Computed values

optB88-vdW predicts that Pd2Al [Pnma] has an a of 5.498 angstrom, a cell parameter along the b axis of 4.086 angstrom and a unit cell dimension c of 7.854 angstrom.
rSCAN predicts that SrGe2Br6 [C2/m] has a calculated band gap of 2.74 eV.
r2SCAN+rVV10 predicts that tetragonal La2AsTe [No. 123] has an absorption cross section per unit volume of a small sphere in water from 400 to 700 nm of 11 μm²/μm³ and an absorption cross section per unit volume of a small sphere in water from 700 to 1350 nm of 16 μm²/μm³.
r2SCAN shifted to the HSE06 gap gives TlZnSbF6 [P3] a refractive index in the long-wavelength limit of 1.68, an ε_inf of 2.81, a n(589 nm) of 1.71, a birefringence in the long-wavelength limit of 0.049, a birefringence value (Δn) at λ = 589 nm of 0.054 and an Abbe number Vd of 33.